Computed values

r2SCAN+rVV10 with HSE06 band edges run on Fm-3m SrS(100) on Pca21 ZrO2(110) finished: valence band discontinuity ΔE_v (positive if higher in SrS) = 1.39 eV, conduction band discontinuity ΔE_c (positive if higher in SrS) = -0.699 eV
r2SCAN+rVV10 with HSE06 band edges run on Ho₂O₃(110) with a NaMgF₃(001) overlayer (remark: 4f levels left out) finished: valence band discontinuity ΔE_v (positive if higher in NaMgF₃) = -3.37 eV, conduction band discontinuity ΔE_c (positive if higher in NaMgF₃) = 0.70 eV
r2SCAN+rVV10 with HSE06 band edges run on YPtSb(110) with a cubic CdS(110) overlayer finished: valence band discontinuity ΔE_v (positive if higher in CdS) = -2.13 eV, conduction band discontinuity ΔE_c (positive if higher in CdS) = -0.66 eV
r2SCAN+rVV10 with HSE06 band edges run on AlP(110) with a CeO₂(110) overlayer finished: valence band discontinuity ΔE_v (positive if higher in CeO₂) = -2.36 eV, conduction band discontinuity ΔE_c (positive if higher in CeO₂) = -1.14 eV